Simulation summary

Crystal  Symmetry  Case  Method  Result
FePdSbO6  P-31c  -  r2SCAN+U  lattice vibrational entropy at 50 K 5.4 J/(mol K); lattice vibrational entropy at 100 K 27.9 J/(mol K); lattice vibrational entropy at 200 K 88.2 J/(mol K); lattice vibrational entropy at 298 K 144.9 J/(mol K); lattice vibrational entropy at 600 K 276.3 J/(mol K); lattice vibrational entropy at 1000 K 384.3 J/(mol K)
SrCo2Ga2  P4/nmm  (100)-oriented surface, t_film = 8.3 Å  PBEsol+DMFT  γel 27.435 mJ/(mol K²)